First-principles data

1. ScInPbCl6 (P312, No. 149): HSE06 hybrid DFT unit cell volume (Z = 1) 297.6 Å³
2. LiDyS2 (R-3m, No. 166): r2SCAN+rVV10 unit cell volume (hexagonal axes, 24 atoms) 485.8 Å³
3. PtGaAl (P4_2/mmc, No. 131): r2SCAN meta-GGA unit cell volume 103.5 Å³, number of atoms in the cell 6
4. TbNi4As2 (P4_2/mnm, No. 136): DFT (PBE) unit cell volume (14 atoms) 198.5 Å³
5. Y3ZnTe2 (Immm, No. 71): r2SCAN+rVV10 unit cell volume (Z = 2) 332.9 Å³
6. Si2GeC (P-4m2): GFN1-xTB (tight binding) unit cell volume (4 atoms) 65.23 Å³, volume per atom 16.31 Å³
7. B2Al3As5 (I-4m2, No. 119): PET-OMat-S (machine-learned potential) unit cell volume 388.7 Å³, number of formula units Z 2
8. Y2InGaSe6 (P-3m1, No. 164): r2SCAN meta-GGA unit cell volume 291.8 Å³, number of formula units Z 1
9. Y3Zr2N4 (C2/m, No. 12): r2SCAN meta-GGA unit cell volume (Z = 2) 275.6 Å³
10. TiNb2WC4 (R3m, No. 160): DFT (PBEsol) unit cell volume (hexagonal axes, 24 atoms) 252.7 Å³
11. Pb2CGe (R3m, No. 160): r2SCAN meta-GGA unit cell volume (hexagonal axes) 302.4 Å³, number of formula units Z 3, volume per atom 25.20 Å³
12. V6Ni16As7 (Fm-3m, No. 225): DFT (PBE) unit cell volume (Z = 4) 1440 Å³, volume per atom 12.41 Å³
13. TiSn2 (I4/mcm, No. 140): PET-OMat-S (machine-learned potential) unit cell volume (Z = 4) 273.8 Å³, volume per atom 22.81 Å³
14. cesium antimony iodide (P-3m1, No. 164): PBE+D4 unit cell volume 650.5 Å³, number of formula units Z 1, volume per atom 46.47 Å³
15. Ra3Sn2Te2 (R-3m): vdW-DF3-opt2 unit cell volume (hexagonal axes) 883.7 Å³, number of formula units Z 3
16. Zn4Te3Se (P-43m): Stillinger-Weber (force field) unit cell volume (8 atoms) 215.2 Å³
17. Li3RhO4 (C2/m, No. 12): r2SCAN meta-GGA unit cell volume (Z = 2) 140.3 Å³
18. ZrTi4N6 (Cmcm, No. 63): r2SCAN meta-GGA unit cell volume (Z = 4) 444.0 Å³
19. Mg2CoZn3 (R-3m, No. 166): HSE06 hybrid DFT unit cell volume (hexagonal axes) 273.3 Å³, number of atoms in the cell 18
20. ScTe (P4/nmm): optB88-vdW unit cell volume (Z = 2) 103.3 Å³
21. Mg2Cd2SeTe3 (Fmm2): DFT (PBEsol) unit cell volume (32 atoms) 1024 Å³
22. Mg6Bi3As (R-3, No. 148): r2SCAN meta-GGA unit cell volume (hexagonal axes, Z = 6) 1768 Å³, volume per atom 29.47 Å³
23. MgHfF6 (P312, No. 149): r2SCAN0 unit cell volume (8 atoms) 103.4 Å³
24. Zn2GeSiSb4 (I-4): HSE06 hybrid DFT unit cell volume 449.4 Å³, number of formula units Z 2
25. Ca2MgCrO6 (P2_1/c, No. 14): r2SCAN+U unit cell volume (20 atoms) 215.2 Å³
26. MgSc2SnN4 (I-42m, No. 121): HSE12s unit cell volume 225.1 Å³, number of atoms in the cell 16
27. D019 YAl3 (P63/mmc): MS0 unit cell volume (Z = 2) 157.2 Å³, volume per atom 19.64 Å³
28. HfV2B6 (P6/mmm): r2SCAN meta-GGA unit cell volume (9 atoms) 76.79 Å³
29. orthorhombic barium indate: r2SCAN meta-GGA unit cell volume (Z = 4) 613.4 Å³
30. Mg2NiNb2O8 (C2/c): PBE+U unit cell volume 591.2 Å³, number of formula units Z 4
31. CH5NO2 (Pc, No. 7): PBEsol+D3(BJ) unit cell volume (18 atoms) 155.1 Å³, volume per atom 8.616 Å³
32. CdAlPSe (R3m, No. 160): DFT (PBEsol) unit cell volume (hexagonal axes) 284.4 Å³, number of formula units Z 3